HgBa₂O₃ (No. 166) was studied in r²SCAN (remark: doubtful: two programs disagree under PBEsol), where its mean electron mass equals 0.83 m_e.
Within r²SCAN+D3(BJ)-ATM, CH₃N₃O₂Se (No. 2) (remark: doubtful) is found to have a mean electron mass of 3.44 m_e.
Within vdW-DF3-opt1, tetragonal WO₃ (No. 130) is found to have a mean electron mass of 0.28 m_e. Experimentally, WO3 (P21/c) has an electron mass of 0.9 m_e (298 K, approximate value).
Within r²SCAN+D3(BJ)-ATM, OsKCsO₄ (No. 82) is found to have a mean electron mass of 3.61 m_e.